Simulation summary

Q: What does r2SCAN give for LiAlGe2Si5As2 (C2/m)?
A: The bulk modulus is 64 GPa.

Task: estimate the r2SCAN result for PtZnSn (F-43m).
Answer: reflectance (450 nm) 30 %, reflectance (550 nm) 73 %, reflectance (633 nm) 86 % and reflectance (650 nm) 87 %

Task: estimate the r2SCAN+rVV10 result for NbVTe4 (P2/m).
Answer: elastic constant (C11) 84.6 GPa, elastic constant (C12) 18.5 GPa, elastic constant (C13) 12.5 GPa, elastic constant (C22) 91.9 GPa, elastic constant (C23) 12.7 GPa and elastic constant (C33) 40.1 GPa

Q: What does r2SCAN+rVV10 give for CsEuAsS3 (P2_1/c)?
A: The shear modulus is 12.6 GPa, the Young's modulus is 32.6 GPa, the Poisson ratio is 0.29, the density is 4.54 g/cm³, the hydrostatic bulk modulus is 25.7 GPa and the universal anisotropy index is 0.58.

Task: estimate the r2SCAN result for CaIrGa (Pnma).
Answer: interband ε2 (3 eV) 10 and interband ε2 (5 eV) 5.6

Task: estimate the r2SCAN + SOC result for holes in the valence band of Ru2ZrSi (Fm-3m) (remark: The undoped crystal's own electrons and holes change the coefficient by 10 μV/K or more up to 10¹⁹ per cm³ at 600 K and up to 10¹⁹ at 900 K, and the second set's often at heavier doping and lower temperature too. Those values hang on the gap, and on giving electrons and holes the same relaxation time. HSE06 gives these bands a gap of 0.89 eV).
Answer: Seebeck coefficient at 300 K (doping 1e+18 per cm³) 338 μV/K, Seebeck coefficient at 300 K (doping 1e+19 per cm³) 162 μV/K and Seebeck coefficient at 300 K (doping 1e+20 per cm³) 60 μV/K

Task: estimate the r2SCAN result for MgBeSi2P4 (I-4) (absolute temperature 300 K).
Answer: median free path (heat carriers) 210 nm, median speed (heat carriers) 4.1 km/s and median lifetime (heat carriers) 45 ps

Q: What does r2SCAN give for Mg2RhAg (P4/mmm)?
A: The nearest neighbours (Mg–Rh) is 2.68 Å and the nearest neighbours (Mg–Ag) is 2.86 Å.

Task: estimate the PBEsol result for YMnCo4 (P6_3mc).
Answer: phonon-limited resistivity at 300 K along the best direction 55.13 μΩ cm, mean spin polarisation of a current that phonons alone scatter 59 %, size of the mean spin polarisation of a current that phonons alone scatter 59 % and largest spin polarisation along any direction of a current that phonons alone scatter 64 %

Task: estimate the r2SCAN result for K3TbGe3O8(OH)2 (Pnma).
Answer: electron mass (along b) 0.48 m_e, electron mass (along c) 0.48 m_e and electron mass (along a) 0.49 m_e

Q: What does r2SCAN give for Mg5Pt6Sn (Cmmm)?
A: The unscreened plasma energy of free electrons is 6.31 eV, the least unscreened plasma energy over polarisations is 5.23 eV, the lowest plasmon is 17.36 eV, the plasmonic quality −ε1/ε2 at 633 nm is 0.42, the sunlight absorbed by an opaque piece is 33 % and the daylight through a 10 nm film is 29 %.

Q: What does r2SCAN+rVV10 shifted to the HSE06 gap give for BaCe2ZnP4 (Cmcm)?
A: The calculated onset above band gap is 0.20 eV, the onset of direct absorption at 10 per μm is 1.34 eV, the direct absorption at 589 nm is 49 per μm and the efficiency of an ideal solar cell 0.5 μm thick by direct absorption is 25.4 %.

Q: What does r2SCAN+rVV10 give for the (100) surface of La2FeAlO6 (I4/m) (5.4 Å film) (remark: not the ground state)?
A: The surface ionization energy is 4.84 eV.

Q: What does r2SCAN+rVV10 with HSE06 band edges give for cubic SiGe (110) on a cubic CdSe (110) substrate?
A: The valence offset (film less substrate) is 1.77 eV and the conduction offset (film less substrate) is 1.39 eV.

Q: What does WC give for 6H-SiC (P63mc) (+3% biaxial strain in the (11-20) plane)?
A: The calculated smallest direct gap is 2.868 eV.
Experiment gives unstrained SiC (3C, F-43m) a smallest direct gap of 6.0 eV (298 K).

Task: estimate the LDA result for C8H12O4 (P-1) (remark: doubtful).
Answer: electron effective mass 4.49 m_e

Task: estimate the r2SCAN result for Ca2ZnSn (Fm-3m).
Answer: nearest neighbours (Ca–Sn) 3.25 Å and nearest neighbours (Ca–Zn) 3.25 Å

Q: What does r2SCAN+rVV10 give for PdAuBi6 (R-3)?
A: The field gradient's asymmetry (Pd) is 0.00, the field gradient Vzz (Bi) is -19.5 ×10²¹ V/m² and the field gradient's asymmetry (Bi) is 0.54.

Task: estimate the r2SCAN result for a (110) slab of La3Pd (Cmcm) (11.0-Å-thick slab).
Answer: surface energy 0.93 J/m2

Q: What does HSE06 + SOC give for electrons in the conduction band of YGaF6 (Fm-3m)?
A: The Seebeck coefficient at 600 K (doping 1e+18 per cm³) is -517 μV/K, the Seebeck coefficient at 600 K (doping 1e+19 per cm³) is -320 μV/K and the Seebeck coefficient at 600 K (doping 1e+20 per cm³) is -141 μV/K.

Task: estimate the r2SCAN with HSE06's shift result for glassy As17P9Sb23Se51 (remark: a learned potential made the glass).
Answer: refractive index at 1550 nm 3.330

Task: estimate the r2SCAN+U result for Fe2O3 (C2/c).
Answer: magnetic moment 0.50 μB/atom
Experiment gives Fe2O3 (γ (maghemite), cubic) a saturation moment per atom of 0.48 μB.

Task: estimate the B3PW91 result for CdMg2ZnS4 (P3m1) (P3m1 site ordering, fraction of unlike pairs = 20%).
Answer: calculated band gap 3.37 eV

Task: estimate the r2SCAN+rVV10 result for LaSnS (P4/nmm).
Answer: shear modulus 40.3 GPa, Young's modulus 102 GPa, Poisson ratio 0.26, density 6.05 g/cm³, hydrostatic bulk modulus 70.1 GPa and universal anisotropy index 0.66